Y₂Co₃Ge (R3̄m, #166) was studied in r2SCAN, where its volume of the unit cell (hexagonal axes) equals 278.5 Å³ and its number of formula units Z equals 3.
KAlTe₂ (I4/mcm, #140) was studied in LDA, where its volume of the unit cell (16 atoms) equals 472.2 Å³.
Within PBEsol, bcc Fe (Im-3m) is found to have a volume of the unit cell (2 atoms) of 22.01 Å³.
Within SCAN, zinc-blende SiGe (F-43m) is found to have a volume of the unit cell of 170.6 Å³, a number of formula units Z of 4 and a volume per atom of 21.33 Å³.
Within r2SCAN, MgHg₄STeSe₃ (Pm, #6) is found to have a volume of the unit cell of 589.5 Å³, a number of formula units Z of 2 and a volume per atom of 29.48 Å³.
Within r2SCAN, Heusler Fe₂TiSi is found to have a volume of the unit cell (Z = 4) of 179.8 Å³ and a volume per atom of 11.24 Å³.
Zr₂TiGa₂ (P4/mbm, #127) was studied in SevenNet-0 (machine-learned potential), where its volume of the unit cell equals 191.7 Å³, its number of formula units Z equals 2 and its volume per atom equals 19.17 Å³.
Pu₂O₂ICl (P4mm, #99) was studied in r2SCAN (remark: doubtful: the cell isn't fully relaxed), where its volume of the unit cell equals 131.3 Å³ and its number of formula units Z equals 1.